Simulation summary

Crystal  Symmetry  System  Functional  Remark  Result
Y2(CN2)3  C2/m, #12  Mg in an interstitial position  r2SCAN  may include the filling of a band  Mg–host binding energy for a single guest atom -2.01 eV; voltage on addition of one Mg atom -1.01 V
Sc3InS6  R3, #146  -  r2SCAN  -  frequency of the strongest IR mode 265 1/cm; integrated IR intensity (strongest peak) 2766 km/mol; summed IR intensity ΣI_IR 8478 km/mol; maximum polar LO phonon wavenumber 392 1/cm